Computed values

Nb4Sn2CN (space group P-3m1); DFT-r2SCAN; average Bader volume per Nb atom: 14.0 Å³; average Bader volume per Sn atom: 24.2 Å³; average Bader volume per C atom: 11.7 Å³; average Bader volume per N atom: 10.3 Å³
Ca3NiCu2Al6 (space group R-3m); DFT-r2SCAN; average Bader volume per Ca atom: 13.8 Å³; average Bader volume per Ni atom: 23.0 Å³; average Bader volume per Cu atom: 22.2 Å³; average Bader volume per Al atom: 18.1 Å³
Cs2CrSe3 (space group Cmcm); r²SCAN+rVV10; average Bader volume per Cs atom: 38.1 Å³; average Bader volume per Cr atom: 11.3 Å³; average Bader volume per Se atom: 37.0 Å³
C10H14Cu2N4O8 (space group P-1); r²SCAN+rVV10; average Bader volume per Cu atom: 11.8 Å³; average Bader volume per C atom: 8.6 Å³; average Bader volume per O atom: 16.1 Å³; average Bader volume per N atom: 11.8 Å³; average Bader volume per H atom: 3.5 Å³
CaLaAuGa (space group F-43m); DFT-r2SCAN; average Bader volume per Ca atom: 14.4 Å³; average Bader volume per La atom: 23.7 Å³; average Bader volume per Au atom: 33.5 Å³; average Bader volume per Ga atom: 30.6 Å³
wurtzite MgSe (space group P63mc); r²SCAN+rVV10; average Bader volume per Mg atom: 6.8 Å³; average Bader volume per Se atom: 45.3 Å³
Ag2Cu(SeO3)2 (space group C2/m); r²SCAN+U+rVV10; average Bader volume per Ag atom: 19.8 Å³; average Bader volume per Cu atom: 12.7 Å³; average Bader volume per Se atom: 16.2 Å³; average Bader volume per O atom: 12.8 Å³
anti-bixbyite Mg3P2; DFT-r2SCAN; average Bader volume per Mg atom: 6.7 Å³; average Bader volume per P atom: 44.1 Å³
Y2Rh3Al9 (space group Cmcm); DFT-r2SCAN; average Bader volume per Y atom: 15.5 Å³; average Bader volume per Rh atom: 34.1 Å³; average Bader volume per Al atom: 10.9 Å³
Fr2PtSb (space group Amm2); r²SCAN+rVV10; average Bader volume per Fr atom: 44.0 Å³; average Bader volume per Pt atom: 33.1 Å³; average Bader volume per Sb atom: 44.4 Å³
Ta5Nb (space group Cmmm); DFT-r2SCAN; average Bader volume per Ta atom: 18.3 Å³; average Bader volume per Nb atom: 16.8 Å³
SrFePtO6 (space group P312); DFT-r2SCAN; average Bader volume per Sr atom: 17.6 Å³; average Bader volume per Fe atom: 6.2 Å³; average Bader volume per Pt atom: 12.1 Å³; average Bader volume per O atom: 13.9 Å³
Zr2Ti5Co2Pd (space group P4/mbm); DFT-r2SCAN; average Bader volume per Zr atom: 19.3 Å³; average Bader volume per Ti atom: 12.4 Å³; average Bader volume per Co atom: 20.2 Å³; average Bader volume per Pd atom: 25.3 Å³
CoNiGa2 (space group P4/mmm); DFT-r2SCAN; average Bader volume per Co atom: 12.0 Å³; average Bader volume per Ni atom: 12.1 Å³; average Bader volume per Ga atom: 11.7 Å³
BiPtInO6 (space group P42nm); DFT-r2SCAN; average Bader volume per Bi atom: 13.3 Å³; average Bader volume per Pt atom: 12.5 Å³; average Bader volume per In atom: 11.4 Å³; average Bader volume per O atom: 12.6 Å³
LiNiPaSe3 (space group P21/m); DFT-r2SCAN; average Bader volume per Li atom: 3.8 Å³; average Bader volume per Ni atom: 11.9 Å³; average Bader volume per Pa atom: 20.2 Å³; average Bader volume per Se atom: 29.9 Å³
RbLi2YBr6 (space group R3); r²SCAN+rVV10; average Bader volume per Rb atom: 28.2 Å³; average Bader volume per Li atom: 4.1 Å³; average Bader volume per Y atom: 15.2 Å³; average Bader volume per Br atom: 40.1 Å³
Y2IrZnC (space group P4/mmm); DFT-r2SCAN; average Bader volume per Y atom: 15.7 Å³; average Bader volume per Ir atom: 26.4 Å³; average Bader volume per Zn atom: 26.1 Å³; average Bader volume per C atom: 11.7 Å³
YFe2Ge2 (space group I4/mmm); DFT-r2SCAN; average Bader volume per Y atom: 15.2 Å³; average Bader volume per Fe atom: 13.8 Å³; average Bader volume per Ge atom: 20.4 Å³
NbCoAs (space group Pnma); DFT-r2SCAN; average Bader volume per Nb atom: 13.9 Å³; average Bader volume per Co atom: 11.5 Å³; average Bader volume per As atom: 16.4 Å³
Ir2CuSi (space group Fm-3m); DFT-r2SCAN; average Bader volume per Ir atom: 16.7 Å³; average Bader volume per Cu atom: 8.9 Å³; average Bader volume per Si atom: 8.5 Å³
C12H2AgCl2N4 (space group P2/c); r²SCAN+rVV10; average Bader volume per Ag atom: 18.4 Å³; average Bader volume per C atom: 9.0 Å³; average Bader volume per N atom: 18.2 Å³; average Bader volume per H atom: 5.3 Å³; average Bader volume per Cl atom: 25.8 Å³
Sr2Pd3Cu (space group R-3m); DFT-r2SCAN; average Bader volume per Sr atom: 17.8 Å³; average Bader volume per Pd atom: 22.2 Å³; average Bader volume per Cu atom: 16.5 Å³
Na3La2NpS6 (space group C2/m); r²SCAN+rVV10; average Bader volume per Na atom: 9.5 Å³; average Bader volume per La atom: 21.0 Å³; average Bader volume per Np atom: 21.0 Å³; average Bader volume per S atom: 34.0 Å³